Calculated properties

compound, symmetry, method, result
GaTlFr2Cl6, Fm-3m, r2SCAN+rVV10, electron band mass 0.40 m_e
Sr2AgIn3Sn4, P-4m2, DFT-r2SCAN, formation energy -0.31 eV per atom
Pt2CuZn, Fm-3m, DFT-PBEsol, room-temperature resistivity 2.5 μΩ cm
Ir2Rh3W, Pmmn, DFT-r2SCAN, optical absorption per unit volume of a small spherical particle in water between 400 and 700 nm 8.0 μm²/μm³; optical absorption per unit volume of a small spherical particle in water between 700 and 1350 nm 2.7 μm²/μm³